1. Si (silicon), Zn_Si-Pt_Si associate: r²SCAN complex binding energy for (Pt_Si–Zn_Si)^× from Pt_Si^• + Zn_Si′ (isolated defects minus complex) 1.68 eV, complex binding energy for (Pt_Si–Zn_Si)′ from Pt_Si^× + Zn_Si′ (isolated defects minus complex) 1.21 eV
2. Mg3Ni2Sn2 intermetallic (No. 166): r²SCAN bulk modulus K 77 GPa